Simulation summary

Formula, Symmetry, Method, Volume per atom [Å3/atom]
Li₂Sc₂Zr₅N₈, "P-3m1, No. 164", DFT-r2SCAN, 11.4
Pb2CdSnS4, R-3m, DFT (LDA), 22.9